Computed values

Within r2SCAN+rVV10, Pb3Te2I2 (C2/m) is found to have an energy above hull (E_hull) of 27 meV/atom, a cohesive energy Ec of 3.03 eV per atom, a ρ_calc of 6.94 g/cm3 and an E_form (SOC) of -0.479 eV per atom. Li2MgCdBi2 (P-4m2) was studied in r2SCAN+rVV10, where its energy above hull (E_hull) equals 5 meV/atom, its cohesive energy Ec equals 2.33 eV per atom, its ρ_calc equals 6.05 g/cm3 and its E_form (SOC) equals -0.397 eV per atom. GaSnBr3 (R3c) was studied in r2SCAN+rVV10, where its energy above hull (E_hull) equals 101 meV/atom, its cohesive energy Ec equals 2.84 eV per atom, its ρ_calc equals 4.30 g/cm3 and its E_form (SOC) equals -0.644 eV per atom. Within r²SCAN, LiTlPdF6 (P4_2nm) is found to have an energy above hull (E_hull) of 35 meV/atom, a cohesive energy Ec of 3.50 eV per atom, a ρ_calc of 5.95 g/cm3 and an E_form (SOC) of -2.040 eV per atom. Ag2PdAuI6 (P-1) was studied in r2SCAN+rVV10, where its energy above hull (E_hull) equals 43 meV/atom, its cohesive energy Ec equals 2.50 eV per atom, its ρ_calc equals 6.59 g/cm3 and its E_form (SOC) equals -0.151 eV per atom. C10H14Cl2MnN2O2 (P-1) was studied in r2SCAN+rVV10, where its energy above hull (E_hull) equals 165 meV/atom, its cohesive energy Ec equals 4.62 eV per atom and its ρ_calc equals 1.72 g/cm3. KNa2IrO4 (I-4) was studied in r²SCAN, where its energy above hull (E_hull) equals 101 meV/atom, its cohesive energy Ec equals 4.02 eV per atom, its ρ_calc equals 4.76 g/cm3, its E_form (SOC) equals -1.341 eV per atom and its binding energy per atom relative to free atoms (SOC included) equals 3.94 eV per atom. Within r²SCAN, Rb2B2P2O9 (P-1) is found to have an energy above hull (E_hull) of 0.0 meV/atom, a cohesive energy Ec of 5.59 eV per atom and a ρ_calc of 3.39 g/cm3. Within r2SCAN+rVV10, Cs3CuHf2Te10 (P-1) is found to have an energy above hull (E_hull) of 0.0 meV/atom, a cohesive energy Ec of 3.65 eV per atom, a ρ_calc of 5.81 g/cm3 and an E_form (SOC) of -0.845 eV per atom. Zr2OS3 (C2/m) was studied in r²SCAN, where its energy above hull (E_hull) equals 81 meV/atom, its cohesive energy Ec equals 6.06 eV per atom and its ρ_calc equals 4.30 g/cm3. Cs2Pb(SeO3)2 (R-3m) was studied in r²SCAN, where its energy above hull (E_hull) equals 0.0 meV/atom, its cohesive energy Ec equals 3.77 eV per atom, its ρ_calc equals 5.32 g/cm3 and its E_form (SOC) equals -1.351 eV per atom. Within r2SCAN+rVV10, K3Na3MgBr8 (R-3m) is found to have an energy above hull (E_hull) of 24 meV/atom, a cohesive energy Ec of 3.16 eV per atom and a ρ_calc of 3.03 g/cm3.